Calculations on ordered Na0.5Li0.5AuF4 (space group C2/m) with SevenNet-l3i5 (machine-learned potential) yield a cell volume V of 362.9 Å³ and a number of atoms in the cell of 24.
With r²SCAN, we obtain for ordered CsLiSe0.5S0.5 (space group P-1) a unit cell volume of 446.0 Å³ and a number of atoms in the cell of 12.
Calculations on Cu3BrI2 (space group Imm2) with PBE yield a unit cell volume of 318.6 Å³ and a number of atoms in the cell of 12.
Calculations on Ni6Ga4AlSi (space group I4/mmm) with PBEsol yield a cell volume V (24 atoms) of 279.2 Å³.
With r2SCAN+rVV10, we obtain for LiAgCl2 (space group P63mc) a unit cell volume of 150.1 Å³ and a number of formula units Z of 2.
With r²SCAN, we obtain for LaPt3Si (space group P4mm) a cell volume (Z = 1) of 93.70 Å³ and a volume per atom of 18.74 Å³.
Calculations on KAcTc2O6 (space group P4/mmm) with r2SCAN+rVV10 yield a volume of the unit cell (10 atoms) of 125.9 Å³.
Calculations on La2AlRuO6 (space group P4/mmm) with LDA yield a volume of the unit cell (10 atoms) of 111.6 Å³.